{"compound": "CH3N3O2S", "space_group": "P-1, triclinic", "system": "+2% uniaxial strain along [001]", "method": "r2SCAN+D3(BJ)", "energy relative to the unstrained cell [meV/atom]": 0.032, "uniaxial stress, positive in tension [GPa]": 0.113}
{"compound": "RbScTe2", "space_group": "R-3m", "system": "-0.5% uniaxial strain along [1-100]", "method": "GGA-PBEsol", "energy relative to the unstrained cell [meV/atom]": 0.113, "uniaxial stress, positive in tension [GPa]": -0.220}
{"compound": "beta-BaCu2S2", "system": "+5.4% shear strain between [001] and [100]", "method": "r²SCAN", "energy relative to the unstrained cell [meV/atom]": 4.981, "shear stress [GPa]": 1.518}
{"compound": "Zn4SSe2Te", "space_group": "I-42m, tetragonal", "system": "-2% uniaxial strain along [001]", "method": "BEEF-vdW", "energy relative to the unstrained cell [meV/atom]": 1.655, "uniaxial stress, positive in tension [GPa]": -0.827}
{"compound": "Ta4MoRuC2N4", "space_group": "Cm, monoclinic", "system": "+1.5% biaxial strain in the (001) plane", "method": "MACE-MPA-0 (machine-learned potential)", "remark": "doubtful: it relaxed to a cell whose proportions differ from the given one's by over 8%", "energy relative to the unstrained cell [meV/atom]": 3.254, "mean in-plane stress, positive in tension [GPa]": 3.031}
{"compound": "InB4NAs4", "space_group": "R3m, rhombohedral", "system": "-2.4% biaxial strain in the (10-10) plane", "method": "r²SCAN", "energy relative to the unstrained cell [meV/atom]": 17.91, "mean in-plane stress, positive in tension [GPa]": -8.790}
{"compound": "Cs2AuAs", "space_group": "Cmcm, orthorhombic", "system": "+1.5% biaxial strain in the (001) plane, other dimensions held", "method": "AM05", "energy relative to the unstrained cell [meV/atom]": 1.849, "mean in-plane stress, positive in tension [GPa]": 0.559}
{"compound": "BaZrAsPO8", "space_group": "Cm", "system": "-2.4% biaxial strain in the (001) plane, other dimensions held", "method": "r²SCAN", "energy relative to the unstrained cell [meV/atom]": 9.287, "mean in-plane stress, positive in tension [GPa]": -4.137}
{"compound": "BaSe3", "space_group": "P-421m", "system": "+2.4% uniaxial strain along [100]", "method": "GGA-PBEsol", "energy relative to the unstrained cell [meV/atom]": 1.676, "uniaxial stress, positive in tension [GPa]": 0.822}
{"compound": "wurtzite ZnTe", "space_group": "P63mc", "system": "+0.75% uniaxial strain along [11-20]", "method": "DFT-LDA", "energy relative to the unstrained cell [meV/atom]": 0.311, "uniaxial stress, positive in tension [GPa]": 0.537}
{"compound": "Ga3AlN3Sb", "space_group": "Cm, monoclinic", "system": "-1.2% biaxial strain in the (001) plane", "method": "HSE", "energy relative to the unstrained cell [meV/atom]": 2.385, "mean in-plane stress, positive in tension [GPa]": -2.217}
{"compound": "Ba2RhPdSn4", "space_group": "Amm2, orthorhombic", "system": "+3% biaxial strain in the (100) plane, other dimensions held", "method": "GGA-PBEsol", "energy relative to the unstrained cell [meV/atom]": 16.39, "mean in-plane stress, positive in tension [GPa]": 3.240}
{"compound": "ditantalum boride (Ta2B)", "space_group": "I4/mcm, tetragonal", "system": "+1.5% uniaxial strain along [100]", "method": "PET-OMat-S (machine-learned potential)", "energy relative to the unstrained cell [meV/atom]": 4.025, "uniaxial stress, positive in tension [GPa]": 6.180}
{"compound": "PbTe", "space_group": "P63/mmc", "system": "+1.2% biaxial strain in the (11-20) plane", "method": "GFN1-xTB (tight binding)", "energy relative to the unstrained cell [meV/atom]": 2.477, "mean in-plane stress, positive in tension [GPa]": 1.161}
{"compound": "SrCaMg4Al4N8", "space_group": "P1, triclinic", "system": "+2.25% biaxial strain in the (001) plane, other dimensions held", "method": "GGA-PBEsol", "energy relative to the unstrained cell [meV/atom]": 11.03, "mean in-plane stress, positive in tension [GPa]": 6.301}
{"compound": "Mg2ZrTiO6", "space_group": "R3, rhombohedral", "system": "+2.4% biaxial strain in the (11-20) plane", "method": "rigid-ion Morse (force field)", "energy relative to the unstrained cell [meV/atom]": 12.91, "mean in-plane stress, positive in tension [GPa]": 7.541}
{"compound": "TaTi2Se4Te2", "space_group": "P3m1, trigonal", "system": "+2% biaxial strain in the (0001) plane", "method": "rev-vdW-DF2", "energy relative to the unstrained cell [meV/atom]": 7.454, "mean in-plane stress, positive in tension [GPa]": 2.548}
{"compound": "Ba2Nb2O7", "space_group": "C2/m", "system": "-3% uniaxial strain along [010]", "method": "MACE-MPA-0 (machine-learned potential)", "energy relative to the unstrained cell [meV/atom]": 1.901, "uniaxial stress, positive in tension [GPa]": -0.883}
{"compound": "tetragonal calcium titanium oxide", "system": "-4.5% biaxial strain in the (001) plane, other dimensions held", "method": "GGA-PBEsol", "energy relative to the unstrained cell [meV/atom]": 63.58, "mean in-plane stress, positive in tension [GPa]": -22.58}
{"compound": "ordered Sn0.5Ge3.5C", "space_group": "I-4m2, tetragonal", "system": "+2% biaxial strain in the (100) plane, other dimensions held", "method": "r²SCAN", "energy relative to the unstrained cell [meV/atom]": 9.347, "mean in-plane stress, positive in tension [GPa]": 3.777}
{"compound": "β-Ga2Se3", "space_group": "Cc", "system": "-0.8% biaxial strain in the (001) plane", "method": "r2SCAN+rVV10", "energy relative to the unstrained cell [meV/atom]": 0.916, "mean in-plane stress, positive in tension [GPa]": -0.761}
{"compound": "In7P6Sb", "space_group": "R3m, rhombohedral", "system": "+3% shear strain between [1-100] and [11-20]", "method": "r²SCAN", "energy relative to the unstrained cell [meV/atom]": 2.405, "shear stress [GPa]": 1.000}
{"compound": "Na2CuAg3Cl6", "space_group": "C2", "system": "-1.2% biaxial strain in the (100) plane", "method": "GGA-PBEsol", "energy relative to the unstrained cell [meV/atom]": 0.556, "mean in-plane stress, positive in tension [GPa]": -0.286}
{"compound": "W2AuPd3", "space_group": "Pmm2, orthorhombic", "system": "+2.4% uniaxial strain along [001], other dimensions held", "method": "CHGNet 0.3.0 (machine-learned potential)", "energy relative to the unstrained cell [meV/atom]": 6.680, "uniaxial stress, positive in tension [GPa]": 5.354}